LaSrZn2Sn2 [P-3m1] was studied in PET-OMat-S (machine-learned potential), where its lowest optical phonon at the zone centre (negative if imaginary) equals 59.60 cm⁻¹.